compound; symmetry; theory; result
monoclinic C₁₂H₁₅NO₂; P2₁; r2SCAN+rVV10; "mean Bader atomic volume of carbon 9.2 Å³; mean Bader atomic volume of hydrogen 6.2 Å³; mean Bader atomic volume of oxygen 14.8 Å³; mean Bader atomic volume of nitrogen 10.9 Å³"
monoclinic CaCu; P2₁/m; r²SCAN; "mean Bader atomic volume of calcium 16.3 Å³; mean Bader atomic volume of copper 30.8 Å³"
orthorhombic Al₁₂FeNi; Amm2; r²SCAN; "mean Bader atomic volume of iron 30.6 Å³; mean Bader atomic volume of nickel 27.1 Å³; mean Bader atomic volume of aluminum 12.4 Å³"
orthorhombic CuPu₃S₆; Cmc2₁; r²SCAN; "mean Bader atomic volume of copper 14.0 Å³; mean Bader atomic volume of plutonium 19.2 Å³; mean Bader atomic volume of sulfur 25.6 Å³"
RbK2BiSe3; P213; r2SCAN+rVV10; "mean Bader atomic volume of rubidium 29.1 Å³; mean Bader atomic volume of potassium 21.8 Å³; mean Bader atomic volume of bismuth 33.6 Å³; mean Bader atomic volume of selenium 43.6 Å³"
rhombohedral InPd₄Sc₃; R-3m; r²SCAN; "mean Bader atomic volume of scandium 10.6 Å³; mean Bader atomic volume of palladium 22.7 Å³; mean Bader atomic volume of indium 18.8 Å³"
monoclinic C₁₅H₁₈N₄O₃; P2₁; r2SCAN+rVV10; "mean Bader atomic volume of carbon 8.3 Å³; mean Bader atomic volume of hydrogen 6.4 Å³; mean Bader atomic volume of oxygen 15.6 Å³; mean Bader atomic volume of nitrogen 13.4 Å³"
monoclinic Br₄CoCsLi; P2₁/m; r2SCAN+U+rVV10; "mean Bader atomic volume of cesium 38.9 Å³; mean Bader atomic volume of lithium 4.1 Å³; mean Bader atomic volume of cobalt 13.7 Å³; mean Bader atomic volume of bromine 39.5 Å³"
monoclinic AgAuBa₄; C2/c; r2SCAN+rVV10; "mean Bader atomic volume of barium 48.5 Å³; mean Bader atomic volume of silver 49.7 Å³; mean Bader atomic volume of gold 49.2 Å³"
triclinic C₁₈F₁₆; P-1; r2SCAN+rVV10; "mean Bader atomic volume of carbon 8.5 Å³; mean Bader atomic volume of fluorine 15.0 Å³"
SrPdV2O8; P-3m1; r²SCAN; "mean Bader atomic volume of strontium 17.5 Å³; mean Bader atomic volume of palladium 10.7 Å³; mean Bader atomic volume of vanadium 7.8 Å³; mean Bader atomic volume of oxygen 16.1 Å³"
rhombohedral CaCuGaNi; R3m; r²SCAN; "mean Bader atomic volume of calcium 15.1 Å³; mean Bader atomic volume of nickel 19.2 Å³; mean Bader atomic volume of copper 18.8 Å³; mean Bader atomic volume of gallium 20.3 Å³"
rhombohedral CeCs₂Fe₂O₆; R-3m; r2SCAN+U; "mean Bader atomic volume of cesium 33.0 Å³; mean Bader atomic volume of cerium 15.9 Å³; mean Bader atomic volume of iron 13.1 Å³; mean Bader atomic volume of oxygen 17.7 Å³"
hexagonal Ca₂Cu₃Ga; P6₃/mmc; r²SCAN; "mean Bader atomic volume of calcium 13.7 Å³; mean Bader atomic volume of copper 19.1 Å³; mean Bader atomic volume of gallium 21.5 Å³"
Rb6InP3S14; C2/c; r2SCAN+rVV10; "mean Bader atomic volume of rubidium 28.1 Å³; mean Bader atomic volume of indium 15.9 Å³; mean Bader atomic volume of phosphorus 9.9 Å³; mean Bader atomic volume of sulfur 31.9 Å³"
orthorhombic Na₄P₂Se₆; Cmce; r2SCAN+rVV10; "mean Bader atomic volume of sodium 10.4 Å³; mean Bader atomic volume of phosphorus 14.7 Å³; mean Bader atomic volume of selenium 39.3 Å³"
monoclinic MnZn₁₁Zr; C2/m; r²SCAN; "mean Bader atomic volume of zirconium 16.6 Å³; mean Bader atomic volume of manganese 12.8 Å³; mean Bader atomic volume of zinc 14.7 Å³"
monoclinic O₆ScSr₂Ti; C2/m; r²SCAN; "mean Bader atomic volume of strontium 16.3 Å³; mean Bader atomic volume of scandium 7.9 Å³; mean Bader atomic volume of titanium 6.6 Å³; mean Bader atomic volume of oxygen 13.5 Å³"
Zr2Ti3Rh; R-3m; r²SCAN; "mean Bader atomic volume of zirconium 19.1 Å³; mean Bader atomic volume of titanium 14.9 Å³; mean Bader atomic volume of rhodium 27.1 Å³"
rhombohedral Al₃MgNi₄; R-3m; r²SCAN; "mean Bader atomic volume of magnesium 4.8 Å³; mean Bader atomic volume of nickel 18.1 Å³; mean Bader atomic volume of aluminum 6.6 Å³"
monoclinic Au₂Ca₂In₃; C2/m; r²SCAN; "mean Bader atomic volume of calcium 14.9 Å³; mean Bader atomic volume of gold 30.3 Å³; mean Bader atomic volume of indium 26.3 Å³"
larsenite (O₄PbSiZn); -; r²SCAN; "mean Bader atomic volume of lead 23.6 Å³; mean Bader atomic volume of zinc 10.7 Å³; mean Bader atomic volume of silicon 2.8 Å³; mean Bader atomic volume of oxygen 15.5 Å³"
tetragonal AuSb₄U₂; P-4m2; r2SCAN+rVV10; "mean Bader atomic volume of uranium 22.5 Å³; mean Bader atomic volume of gold 24.7 Å³; mean Bader atomic volume of antimony 28.9 Å³"
monoclinic O₆Se₂Ti; P2₁/c; r²SCAN; "mean Bader atomic volume of titanium 6.9 Å³; mean Bader atomic volume of selenium 15.4 Å³; mean Bader atomic volume of oxygen 14.9 Å³"